Computed values

* Cs3NaBe2Cl8 (P-3m1): r2SCAN+rVV10 energy above hull (E_hull) 11 meV atom⁻¹, E_coh 3.67 eV per atom, crystallographic density Dx 3.05 g cm⁻³
* Sr5Ge3 (I4/mcm), mobile electrons: HSE06 with spin–orbit coupling (PF/τ)_max (300 K) 3.4 ×10¹⁰ W/(m K² s), (PF/τ)_max (600 K) 10 ×10¹⁰ W/(m K² s), (PF/τ)_max (900 K) 16 ×10¹⁰ W/(m K² s)